DFT results

formula, space group, case, functional, remark, result
cobaltous chromate (CoCrO4), Cmcm, temp. 300 K, r2SCAN+U, -, phonon thermal conductivity (κ_ph) 8.5 W m-1 K-1; phonon thermal conductivity of the isotopically pure crystal 8.6 W m-1 K-1; lattice thermal conductivity at a crystallite size of 100 nm 5.8 W m-1 K-1; thermal diffusivity of the lattice 3.4 mm²/s; C_V per unit volume 2.54 MJ/(m³ K); heat-capacity-weighted anharmonic phonon linewidth as a percentage of frequency 1.8
trivanadium tetrasulfide (V3S4), P6_3/m, temp. 600 K, r2SCAN, -, lattice thermal conductivity along the a axis 1.8 W m-1 K-1; lattice thermal conductivity κ_l in the b direction 1.8 W m-1 K-1; lattice part of the thermal conductivity along c 4.0 W m-1 K-1
ZrTi2O6, Cm, temp. 300 K, r2SCAN, -, lattice thermal conductivity along the a axis 2.5 W m-1 K-1; lattice thermal conductivity κ_l in the b direction 2.9 W m-1 K-1; lattice part of the thermal conductivity along c 2.0 W m-1 K-1
KYW2O8, C2/c, at 600 K, r2SCAN, -, lattice thermal conductivity along the a axis 1.5 W m-1 K-1; lattice thermal conductivity κ_l in the b direction 1.2 W m-1 K-1; lattice part of the thermal conductivity along c 2.0 W m-1 K-1
BaY2PtO5, P4/mbm, temp. 600 K, r2SCAN, -, lattice thermal conductivity along the a axis 1.7 W m-1 K-1; lattice thermal conductivity κ_l in the b direction 1.7 W m-1 K-1; lattice part of the thermal conductivity along c 2.4 W m-1 K-1
Cs2SiSe4, C2/m, temp. 300 K, r2SCAN+rVV10, -, lattice thermal conductivity along the a axis 0.52 W m-1 K-1; lattice thermal conductivity κ_l in the b direction 0.61 W m-1 K-1; lattice part of the thermal conductivity along c 0.47 W m-1 K-1
MnZrTe3, P2_1/m, temp. 600 K, r2SCAN+rVV10, -, lattice thermal conductivity along the a axis 0.66 W m-1 K-1; lattice thermal conductivity κ_l in the b direction 1.1 W m-1 K-1; lattice part of the thermal conductivity along c 1.1 W m-1 K-1
kyawthuite (bismuth antimonate), -, temp. 300 K, r2SCAN, -, lattice thermal conductivity along the a axis 8.2 W m-1 K-1; lattice thermal conductivity κ_l in the b direction 6.9 W m-1 K-1; lattice part of the thermal conductivity along c 9.2 W m-1 K-1
grossite (monocalcium dialuminate), -, temp. 600 K, r2SCAN, -, phonon thermal conductivity (κ_ph) 5.1 W m-1 K-1; phonon thermal conductivity of the isotopically pure crystal 5.1 W m-1 K-1; lattice thermal conductivity at a crystallite size of 100 nm 4.2 W m-1 K-1; thermal diffusivity of the lattice 1.7 mm²/s; C_V per unit volume 2.94 MJ/(m³ K); heat-capacity-weighted anharmonic phonon linewidth as a percentage of frequency 2.5
SrAl2(PO4)2F2, P2_12_12_1, temp. 600 K, r2SCAN, -, lattice thermal conductivity along the a axis 2.8 W m-1 K-1; lattice thermal conductivity κ_l in the b direction 1.5 W m-1 K-1; lattice part of the thermal conductivity along c 1.5 W m-1 K-1
alpha-KHoW, -, temp. 600 K, r2SCAN, -, phonon thermal conductivity (κ_ph) 1.6 W m-1 K-1; phonon thermal conductivity of the isotopically pure crystal 1.6 W m-1 K-1; lattice thermal conductivity at a crystallite size of 100 nm 1.5 W m-1 K-1; thermal diffusivity of the lattice 0.54 mm²/s; C_V per unit volume 2.91 MJ/(m³ K); heat-capacity-weighted anharmonic phonon linewidth as a percentage of frequency 4.3
NiCo5S8, F-43m, temp. 600 K, r2SCAN, "metallic, and in good metals electrons carry most of the heat; the lattice part leaves out scattering by electrons, so may be too high", phonon thermal conductivity (κ_ph) 9.0 W m-1 K-1; phonon thermal conductivity of the isotopically pure crystal 9.1 W m-1 K-1; lattice thermal conductivity at a crystallite size of 100 nm 5.9 W m-1 K-1; thermal diffusivity of the lattice 3.3 mm²/s; C_V per unit volume 2.71 MJ/(m³ K); heat-capacity-weighted anharmonic phonon linewidth as a percentage of frequency 1.3
orthorhombic lanthanum disulphide, -, temp. 600 K, r2SCAN, -, phonon thermal conductivity (κ_ph) 1.5 W m-1 K-1; phonon thermal conductivity of the isotopically pure crystal 1.5 W m-1 K-1; lattice thermal conductivity at a crystallite size of 100 nm 1.3 W m-1 K-1; thermal diffusivity of the lattice 0.86 mm²/s; C_V per unit volume 1.74 MJ/(m³ K); heat-capacity-weighted anharmonic phonon linewidth as a percentage of frequency 3.8
Ba2MgZrS5, Cmc2_1, temp. 300 K, r2SCAN+rVV10, -, phonon thermal conductivity (κ_ph) 1.5 W m-1 K-1; phonon thermal conductivity of the isotopically pure crystal 1.6 W m-1 K-1; lattice thermal conductivity at a crystallite size of 100 nm 1.2 W m-1 K-1; thermal diffusivity of the lattice 1.0 mm²/s; C_V per unit volume 1.51 MJ/(m³ K); heat-capacity-weighted anharmonic phonon linewidth as a percentage of frequency 3.6
NaBa3PaO6, R-3c, temp. 300 K, r2SCAN, -, phonon thermal conductivity (κ_ph) 2.3 W m-1 K-1; phonon thermal conductivity of the isotopically pure crystal 2.3 W m-1 K-1; lattice thermal conductivity at a crystallite size of 100 nm 1.8 W m-1 K-1; thermal diffusivity of the lattice 1.1 mm²/s; C_V per unit volume 2.01 MJ/(m³ K); heat-capacity-weighted anharmonic phonon linewidth as a percentage of frequency 5.0
omega-phase titanium, -, temp. 600 K, r2SCAN, "metallic, and in good metals electrons carry most of the heat; by r2SCAN, their part is 13 W/(m K) at 300 K; the lattice part leaves out scattering by electrons, so may be too high", lattice thermal conductivity along the a axis 6.1 W m-1 K-1; lattice thermal conductivity κ_l in the b direction 6.1 W m-1 K-1; lattice part of the thermal conductivity along c 15 W m-1 K-1
hexagonal Mn5Si3, -, temp. 600 K, r2SCAN, "metallic, and in good metals electrons carry most of the heat; the lattice part leaves out scattering by electrons, so may be too high", lattice thermal conductivity along the a axis 3.5 W m-1 K-1; lattice thermal conductivity κ_l in the b direction 3.5 W m-1 K-1; lattice part of the thermal conductivity along c 5.4 W m-1 K-1
chromium germanium tritelluride (CrGeTe3), R-3, temp. 600 K, r2SCAN+rVV10, -, lattice thermal conductivity along the a axis 5.7 W m-1 K-1; lattice thermal conductivity κ_l in the b direction 5.7 W m-1 K-1; lattice part of the thermal conductivity along c 0.76 W m-1 K-1
calcium nitride chloride (Ca2NCl), R-3m, temp. 300 K, r2SCAN, -, phonon thermal conductivity (κ_ph) 7.3 W m-1 K-1; phonon thermal conductivity of the isotopically pure crystal 7.6 W m-1 K-1; lattice thermal conductivity at a crystallite size of 100 nm 5.9 W m-1 K-1; thermal diffusivity of the lattice 3.8 mm²/s; C_V per unit volume 1.94 MJ/(m³ K); heat-capacity-weighted anharmonic phonon linewidth as a percentage of frequency 1.9
Ca3AlAs3, Pnma, temp. 600 K, r2SCAN, -, phonon thermal conductivity (κ_ph) 1.3 W m-1 K-1; phonon thermal conductivity of the isotopically pure crystal 1.3 W m-1 K-1; lattice thermal conductivity at a crystallite size of 100 nm 1.1 W m-1 K-1; thermal diffusivity of the lattice 0.76 mm²/s; C_V per unit volume 1.66 MJ/(m³ K); heat-capacity-weighted anharmonic phonon linewidth as a percentage of frequency 3.1
EuAl2Se4, Cccm, at 600 K, r2SCAN+rVV10, -, lattice thermal conductivity along the a axis 1.9 W m-1 K-1; lattice thermal conductivity κ_l in the b direction 0.91 W m-1 K-1; lattice part of the thermal conductivity along c 0.88 W m-1 K-1
V4O7F5, P1, temp. 600 K, r2SCAN+U, -, phonon thermal conductivity (κ_ph) 2.2 W m-1 K-1; phonon thermal conductivity of the isotopically pure crystal 2.2 W m-1 K-1; lattice thermal conductivity at a crystallite size of 100 nm 2.2 W m-1 K-1; thermal diffusivity of the lattice 0.73 mm²/s; C_V per unit volume 3.06 MJ/(m³ K); heat-capacity-weighted anharmonic phonon linewidth as a percentage of frequency 5.9
L10 NiPt, P4/mmm, temp. 600 K, r2SCAN, "metallic, and in good metals electrons carry most of the heat; by PBEsol, their part is 170 W/(m K) at 300 K; the lattice part leaves out scattering by electrons, so may be too high", phonon thermal conductivity (κ_ph) 3.1 W m-1 K-1; phonon thermal conductivity of the isotopically pure crystal 3.1 W m-1 K-1; lattice thermal conductivity at a crystallite size of 100 nm 2.6 W m-1 K-1; thermal diffusivity of the lattice 0.99 mm²/s; C_V per unit volume 3.12 MJ/(m³ K); heat-capacity-weighted anharmonic phonon linewidth as a percentage of frequency 4.5
Ca2Zn2P3, C2/m, temp. 300 K, r2SCAN, -, lattice thermal conductivity along the a axis 2.4 W m-1 K-1; lattice thermal conductivity κ_l in the b direction 4.4 W m-1 K-1; lattice part of the thermal conductivity along c 2.8 W m-1 K-1
CuFeO(PO4), Pnma, temp. 600 K, r2SCAN+U, -, lattice thermal conductivity along the a axis 1.8 W m-1 K-1; lattice thermal conductivity κ_l in the b direction 3.4 W m-1 K-1; lattice part of the thermal conductivity along c 2.8 W m-1 K-1
Tm(SO4)(OH), P2_1/c, temp. 600 K, r2SCAN, -, phonon thermal conductivity (κ_ph) 1.2 W m-1 K-1; phonon thermal conductivity of the isotopically pure crystal 1.2 W m-1 K-1; lattice thermal conductivity at a crystallite size of 100 nm 1.1 W m-1 K-1; thermal diffusivity of the lattice 0.38 mm²/s; C_V per unit volume 3.20 MJ/(m³ K)
Mg2FeO4, Cmmm, temp. 300 K, r2SCAN+U, -, lattice thermal conductivity along the a axis 16 W m-1 K-1; lattice thermal conductivity κ_l in the b direction 15 W m-1 K-1; lattice part of the thermal conductivity along c 40 W m-1 K-1
Ba2HOBr, P3m1, temp. 600 K, r2SCAN+rVV10, -, lattice thermal conductivity along the a axis 2.1 W m-1 K-1; lattice thermal conductivity κ_l in the b direction 2.1 W m-1 K-1; lattice part of the thermal conductivity along c 1.5 W m-1 K-1
Ni3PtO2(BO3)2, C2/m, temp. 300 K, r2SCAN+U, -, lattice thermal conductivity along the a axis 13 W m-1 K-1; lattice thermal conductivity κ_l in the b direction 34 W m-1 K-1; lattice part of the thermal conductivity along c 22 W m-1 K-1
MnCrVSe4, Cm, temp. 300 K, r2SCAN, "metallic, and in good metals electrons carry most of the heat; the lattice part leaves out scattering by electrons, so may be too high", lattice thermal conductivity along the a axis 3.0 W m-1 K-1; lattice thermal conductivity κ_l in the b direction 3.8 W m-1 K-1; lattice part of the thermal conductivity along c 2.6 W m-1 K-1
Cu2MgGeTe4, I-42m, temp. 300 K, r2SCAN+rVV10, -, lattice thermal conductivity along the a axis 6.7 W m-1 K-1; lattice thermal conductivity κ_l in the b direction 6.7 W m-1 K-1; lattice part of the thermal conductivity along c 5.1 W m-1 K-1
Y2ScSbO7, Imma, temp. 300 K, r2SCAN, -, lattice thermal conductivity along the a axis 2.6 W m-1 K-1; lattice thermal conductivity κ_l in the b direction 2.8 W m-1 K-1; lattice part of the thermal conductivity along c 2.3 W m-1 K-1